compound & symmetry & theory & volume of the conventional unit cell [Å³] & number of formula units Z \\
\hline
cubic Al3As4Ga & No. 215 & r2SCAN+rVV10 & 181.4 & 1 \\